ZnAg2BaSi in #44 | r²SCAN+SOC | unit cell volume: 226.1 Å³ | number of formula units Z: 2 | volume per atom: 22.61 Å³
BaCaMgTe3 in Cmcm | r²SCAN+rVV10 | unit cell volume: 818.9 Å³ | number of atoms in the cell: 24 | volume per atom: 34.12 Å³
Sn3GeSi9C in Cm | PET-OMat-S (machine-learned potential) | unit cell volume: 600.4 Å³ | number of formula units Z: 2
Mn4SeTe3 in #187 | PET-OMat-S (machine-learned potential) (remark: not the ground state) | unit cell volume (8 atoms): 178.0 Å³
Ag2YbLiP2 in #164 | BEEF-vdW | unit cell volume: 105.4 Å³ | number of atoms in the cell: 6
Ga2Ru3B2 in #65 | optB88-vdW | unit cell volume: 165.1 Å³ | number of atoms in the cell: 14 | volume per atom: 11.79 Å³
InZnPTe in #160 | PET-OMAD-S (machine-learned potential) | unit cell volume (hexagonal axes, 12 atoms): 319.8 Å³
PbAgBrCl2 in #6 | HSEsol | unit cell volume: 162.5 Å³ | number of formula units Z: 1
V2ZrS5Se in #8 | rVV10 | unit cell volume: 367.2 Å³ | number of formula units Z: 2
Ca2Zn4AlSi3 in C222 | SG4 | unit cell volume (Z = 2): 354.2 Å³
LaGeS in #129 | optB88-vdW | unit cell volume: 146.9 Å³ | number of atoms in the cell: 6
Sc3MgN4 in #221 | DFT (PBEsol) | unit cell volume: 88.00 Å³ | number of atoms in the cell: 8